DFT results

With r²SCAN+D3(BJ), we obtain for chalcopyrite magnesium germanium diphosphide (under uniaxial strain of +2.4% in the [001] direction) (remark: without LO-TO splitting) a highest Γ-point phonon frequency of 396 1/cm.

Calculations on LuSi2NbO8 [I-4m2] with r2SCAN (remark: without LO-TO splitting) yield a highest Γ-point phonon frequency of 1069 1/cm.